DFT results

Calculations on NbAl [No. 65] with DFT (r2SCAN) yield a bulk modulus of 154 GPa.